In2Te (No. 42) by r2SCAN meta-GGA => unit cell volume (Z = 4) 393.8 Å³
SnAlGaCdP4 (No. 82) by HSE06 hybrid DFT => cell volume V (Z = 2) 363.8 Å³
Ga3AlIn4S3Se5 (No. 6) by PET-OMAD-S+D3(BJ) (machine-learned potential) => unit cell volume 387.9 Å³, number of atoms in the cell 16
InAlN2 (No. 115) by DFT (PBEsol) => cell volume 51.13 Å³, number of formula units Z 1
Pb8Zr6TaMoO24 (R3) by r2SCAN meta-GGA => cell volume V (hexagonal axes, Z = 3) 1710 Å³
GaTa3N (No. 63) by r2SCAN meta-GGA => conventional cell volume (20 atoms) 285.2 Å³
HfGeSi2O8 (P3) by DFT (PBEsol) => volume of the conventional unit cell (12 atoms) 224.9 Å³
C5H16NO5P (No. 2) by r²SCAN+rVV10 => unit cell volume 441.8 Å³, number of atoms in the cell 56